compound  space group  functional  result
tetragonal ScCoSn  P4/nmm, #129  r²SCAN + SOC  orbital moments (spins along c, Co) 0.059 μB; orbital moments (spins along [1 −1 0], Co) 0.063 μB
triclinic C₁₀H₁₀CuN₆O₆  P-1, #2  r²SCAN + SOC  orbital moments (spins along [−0.62 1 0.37], Cu) 0.021 μB; orbital moments (spins along [−0.05 −0.81 1], Cu) 0.023 μB